Calculated properties

Compound & Space group & Method & Plasma frequency for light polarized along a [eV] & b-axis plasma frequency [eV] & Drude plasma frequency for E ∥ c [eV] & ħω_p (largest principal component) [eV] \\
\hline
rhombohedral ZnGaAl2 & #160 & r²SCAN+rVV10 & 10.92 & 10.92 & 10.89 & 10.92 \\